Computed values

Fm-3m Au(111) on Pnma GdAlO3(110), fit 2
functional: r²SCAN+rVV10 with HSE06 band edges
remark: this method failed a lab check: a barrier's change between two metals on one substrate; 4f levels left out
ΦBn: 3.59 eV
ΦBp: 3.24 eV

single-layer SnSe in contact with W (100)
functional: r²SCAN+rVV10 with HSE06 band edges
remark: the sheet didn't stay whole; this method failed a lab check: a barrier's change between two contacts, against spectra
ΦBn: 0.779 eV
ΦBp: 0.767 eV

CuGa2/GaN (000-1)
functional: r²SCAN with HSE06 band edges
remark: this method failed its lab check
ΦBn: 0.32 eV
ΦBp: 2.83 eV

Co2FeSi (111)/MgBr2 (0001)
functional: r²SCAN+rVV10 with HSE06 band edges
remark: this method failed a lab check: a barrier's change between two metals on one substrate
ΦBn: 0.212 eV
ΦBp: 5.25 eV

In (101) on a Sn-terminated SrSnO3 (010) substrate
functional: r²SCAN+rVV10 with HSE06 band edges
ΦBn: 0.46 eV

P-6m2 WC(10-10) on F-43m GaN(100)
functional: r²SCAN+rVV10 with HSE06 band edges
remark: this method failed a lab check: a barrier's change between two metals on one substrate
ΦBn: 0.82 eV
ΦBp: 2.19 eV

Fm-3m Al(100) on P4/mmm K2PtCl4(111)
functional: r²SCAN+rVV10 with HSE06 band edges
remark: this method failed a lab check: a barrier's change between two metals on one substrate
ΦBn: 0.598 eV
ΦBp: 2.47 eV

monolayer SnSe on Sc(10-10)
functional: r²SCAN+rVV10 with HSE06 band edges
remark: the sheet didn't stay whole; this method failed a lab check: a barrier's change between two contacts, against spectra
ΦBn: 0.700 eV
ΦBp: 0.846 eV

PdTe2 (0001)/Ba2BiSbO6 (0001)
functional: r²SCAN+rVV10 with HSE06 band edges
remark: this method failed a lab check: a barrier's change between two metals on one substrate
ΦBn: 2.33 eV
ΦBp: 0.368 eV

ScH2 on GaN(000-1)
functional: r²SCAN with HSE06 band edges
remark: this method failed its lab check
ΦBn: -0.98 eV
ΦBp: 4.13 eV

single-layer PtSe2 in contact with Ca2N
functional: r²SCAN+rVV10 with HSE06 band edges
remark: the sheet didn't stay whole; this method failed a lab check: a barrier's change between two contacts, against spectra
ΦBn: 0.83 eV
ΦBp: 0.911 eV

Ta0.6Hf0.4O2.3/Si gate stack
functional: r²SCAN with hybrid band edges
remark: a learned potential made the glass; this method failed its lab check
electron injection barrier: 0.899 eV
hole injection barrier: 3.616 eV

ZrNi2Ga on AlAs(110)
functional: r²SCAN with HSE06 band edges
remark: this method failed its lab check
ΦBn: 0.86 eV
ΦBp: 1.14 eV

ZrNi/ZnO (000-1)
functional: r²SCAN with HSE06 band edges
remark: this method failed its lab check
ΦBn: -0.22 eV
ΦBp: 2.72 eV

Hf0.7Ta0.3O2.15/Si gate stack
functional: r²SCAN with hybrid band edges
remark: a learned potential made the glass; this method failed its lab check
electron injection barrier: 1.02 eV
hole injection barrier: 3.621 eV

TaRu (101)/CdZnTe2 (112) [zincblende (110)]
functional: r²SCAN+rVV10 with HSE06 band edges
remark: this method failed a lab check: a barrier's change between two metals on one substrate
ΦBn: 0.00206 eV
ΦBp: 1.53 eV

PtSi (100)/Sb2S3 (100)
functional: r²SCAN+rVV10 with HSE06 band edges
remark: this method failed a lab check: a barrier's change between two metals on one substrate
ΦBn: 0.99 eV
ΦBp: 0.80 eV

ScPt3 (100)/RbBr (100), lattice match 3
functional: r²SCAN+rVV10 with HSE06 band edges
remark: this method failed a lab check: a barrier's change between two metals on one substrate
ΦBn: 2.36 eV
ΦBp: 3.00 eV

Ti2AlC (0001)/Cu2HgSiS4 (010)
functional: r²SCAN+rVV10 with HSE06 band edges
remark: this method failed a lab check: a barrier's change between two metals on one substrate
ΦBn: 0.594 eV
ΦBp: 1.05 eV

TiAl (101) on a Pb-terminated PbTiO3 (100) substrate
functional: r²SCAN+rVV10 with HSE06 band edges
ΦBn: 0.98 eV

Fm-3m Ir(111) on I-42d AgAlSe2(101)
functional: r²SCAN+rVV10 with HSE06 band edges
remark: this method failed a lab check: a barrier's change between two metals on one substrate
ΦBn: 0.839 eV
ΦBp: 1.47 eV

P63/mmc La(0001) on P-4m2 AlGaAs2(100) [zincblende (110)]
functional: r²SCAN+rVV10 with HSE06 band edges
remark: this method failed a lab check: a barrier's change between two metals on one substrate
ΦBn: 0.79 eV
ΦBp: 0.96 eV

NbPd3 (112)/ZnPtF6 (01-12)
functional: r²SCAN+rVV10 with HSE06 band edges
remark: this method failed a lab check: a barrier's change between two metals on one substrate
ΦBn: 1.60 eV
ΦBp: 2.67 eV

Au/ZnSe (001)
functional: r²SCAN with HSE06 band edges
remark: this method failed a lab check: a barrier's change between two contacts on one III–V crystal; this method failed a lab check: a barrier's change between two nitrides or other such compounds on Si or Ge
ΦBn: 1.17 eV
ΦBp: 1.12 eV
observed: Au on ZnSe: Schottky barrier for electrons 1.38 eV ((001) face, n-type, laterally homogeneous, image-force lowering not corrected, BEEM), Schottky barrier for holes 1.34 eV (interface Fermi level relative to valence band maximum)